First-principles data

| Formula | Space group | Functional | Remark | Result |
|---|---|---|---|---|
| RhAu3Sb2 | P1 | r2SCAN+rVV10 | - | density ρ 13.10 g cm⁻³; formation energy with respect to competing phases 55 meV per atom; crystal binding energy relative to isolated atoms 4.01 eV per atom; total DOS at the Fermi energy 0.20 per eV per atom |
| Cu2MgTiS4 | I-4 | DFT-r2SCAN | - | density ρ 3.47 g cm⁻³; crystal binding energy relative to isolated atoms 4.31 eV per atom |
| SrNiAl4 | Cmcm | DFT-r2SCAN | - | density ρ 3.79 g cm⁻³; formation energy with respect to competing phases 76 meV per atom; crystal binding energy relative to isolated atoms 3.83 eV per atom; total DOS at the Fermi energy 0.31 per eV per atom |
| LaNb8O14 | Pbam | DFT-r2SCAN | - | density ρ 6.51 g cm⁻³; formation energy with respect to competing phases 14 meV per atom; crystal binding energy relative to isolated atoms 6.92 eV per atom; total DOS at the Fermi energy 0.16 per eV per atom |
| Sr4MgSiTe2Se | P4/nmm | r2SCAN+rVV10 | - | density ρ 4.26 g cm⁻³; formation energy with respect to competing phases 31 meV per atom; crystal binding energy relative to isolated atoms 4.03 eV per atom; total DOS at the Fermi energy 0.01 per eV per atom |
| Li5Cu6(P2O7)4 | P-1 | r2SCAN+U | - | density ρ 3.66 g cm⁻³; formation energy with respect to competing phases 17 meV per atom; total DOS at the Fermi energy 0.18 per eV per atom |
| CoAlB3O7(OH) | Cmce | DFT-r2SCAN | - | density ρ 4.17 g cm⁻³; formation energy with respect to competing phases 27 meV per atom; crystal binding energy relative to isolated atoms 6.01 eV per atom |
| Ba4HfBi4 | P-43n | r2SCAN+rVV10 | - | density ρ 6.70 g cm⁻³; formation energy with respect to competing phases 1 meV per atom; crystal binding energy relative to isolated atoms 3.87 eV per atom |
| MnRhO4 | P-42_1m | r2SCAN+U | - | density ρ 6.25 g cm⁻³; total DOS at the Fermi energy 0.069 per eV per atom |
| amorphous Ti91Ta9 oxide | - | r2SCAN+rVV10 | a learned potential made the glass | density ρ 4.43 g cm⁻³ |
| Ti2Fe2GaC3 | P6_3/mmc | DFT-r2SCAN | - | density ρ 6.23 g cm⁻³; crystal binding energy relative to isolated atoms 5.98 eV per atom; total DOS at the Fermi energy 0.24 per eV per atom |
| Ta7Se2S | P4/nmm | r2SCAN+rVV10 | - | density ρ 13.32 g cm⁻³; formation energy with respect to competing phases 19 meV per atom; total DOS at the Fermi energy 0.58 per eV per atom |
| Ti3Ag3Co2 | R-3m | DFT-r2SCAN | doubtful: a missing or small moment may come from starting with too little spin, or none | density ρ 8.103 g cm⁻³; average nearest-neighbor distance ⟨dNN⟩ 2.764 Å; lattice parameter a 5.541 Å; c 13.53 Å; mean distance d_avg of the 12 nearest atoms from the Co site 2.767 Å |
| Li5Bi2Fe3O10 | P1 | r2SCAN+U | - | density ρ 5.84 g cm⁻³; formation energy with respect to competing phases 185 meV per atom |
| SrBi2 | Cmcm | r2SCAN+rVV10 | - | density ρ 8.41 g cm⁻³ |
| Zr6Sb2N | Amm2 | DFT-r2SCAN | - | density ρ 7.21 g cm⁻³; formation energy with respect to competing phases 242 meV per atom; crystal binding energy relative to isolated atoms 5.61 eV per atom; total DOS at the Fermi energy 0.62 per eV per atom |